| Compound | Symmetry | Functional | Magnetocrystalline anisotropy per volume (positive for an easy axis) [MJ/m³] | Orbital moment of the most magnetic element [μB] | Poisson's ratio (Hill average) | Longitudinal speed of sound in a polycrystal [km/s] | Transverse speed of sound in a polycrystal [km/s] | Elastic Debye temperature [K] |
|---|---|---|---|---|---|---|---|---|
| Co₂IrNi | No. 123 | PBEsol | -1.948 | 0.089 | 0.273 | 5.567 | 3.112 | 458.2 |